DFT results

| Crystal | Symmetry | System | Method | Result |
|---|---|---|---|---|
| Y₂BiGaS₆ | P2₁/m, No. 11 | - | r2SCAN+rVV10 | magnitude of e²qQ/h at the Ga site 16.1 MHz; highest nuclear quadrupole resonance frequency of gallium 8.80 MHz |
| FeCuGa₂ | Fm-3m, No. 225 | - | r²SCAN | crystal density 8.37 g/cm3; energy above the convex hull of competing phases 120 meV atom⁻¹; cohesion energy 3.56 eV/atom; DOS(E_F) 0.28 per eV per atom |
| Li2CoCrS4 | C2/m | - | r²SCAN | principal component of the electric field gradient at the lithium site -0.02 ×10²¹ V/m²; η_Q(Li) 0.58; magnitude of e²qQ/h at the Li site 0.019 MHz; highest nuclear quadrupole resonance frequency of lithium 0.010 MHz; principal component of the electric field gradient at the cobalt site 1.21 ×10²¹ V/m²; η_Q(Co) 0.30 |
| Si2Te3 | P-31m | at 300 K | r2SCAN+rVV10 | median speed of heat-carrying phonons along the highest-κ direction 1.7 km/s; median lifetime of phonons carrying heat along the best-conducting direction 18 ps |